{"compound": "alpha-nitrate of potash", "space_group": "Pnma", "method": "r2SCAN", "energy separation between the two highest valence bands [eV]": 0.00}
{"compound": "C12H9AgN4O3", "space_group": "P-1", "method": "r2SCAN+rVV10", "energy separation between the two highest valence bands [eV]": 0.20}
{"compound": "AcK2SbTe4", "space_group": "P2/m", "method": "r2SCAN+rVV10", "energy separation between the two highest valence bands [eV]": 0.35}
{"compound": "barium tin sulfide (BaSnS3)", "space_group": "Cmcm", "method": "r2SCAN+rVV10", "energy separation between the two highest valence bands [eV]": 0.26}